Simulation summary

Crystal & Space group & Theory & Remark & Pugh's ductility index (B/G) & Longitudinal wave speed c_L [km s⁻¹] & Transverse sound velocity [km s⁻¹] & Debye-averaged speed of sound [km s⁻¹] & θ_D [K] & Lower limit of lattice thermal conductivity [W m⁻¹ K⁻¹] \\
\hline
LaBi3Mn8O20 & Pm & r2SCAN+U & - & 2.05 & 6.05 & 3.29 & 3.67 & 481 & 1.4 \\
Y3Pd7Ga4 & No. 12 & r²SCAN & metallic, and in good metals electrons carry most of the heat & 2.84 & 4.59 & 2.25 & 2.52 & 288 & 0.74 \\
Ag5Bi & No. 65 & r²SCAN & metallic, and in good metals electrons carry most of the heat & 4.30 & 3.23 & 1.36 & 1.54 & 170 & 0.46 \\
CuSb(PO4)2 & No. 11 & r²SCAN & - & 1.23 & 4.46 & 2.78 & 3.07 & 395 & 1.0 \\
SrAg2GeF8 & No. 10 & r²SCAN & - & 2.93 & 3.65 & 1.77 & 1.99 & 242 & 0.67 \\
Re4Si7 & No. 8 & r²SCAN & - & 1.30 & 6.82 & 4.20 & 4.64 & 577 & 1.5 \\
Y5In & No. 65 & r²SCAN & metallic, and in good metals electrons carry most of the heat & 1.71 & 3.98 & 2.28 & 2.54 & 242 & 0.49 \\
GdRu3B2 & No. 191 & r²SCAN & metallic, and in good metals electrons carry most of the heat & 2.30 & 5.98 & 3.14 & 3.51 & 443 & 1.2 \\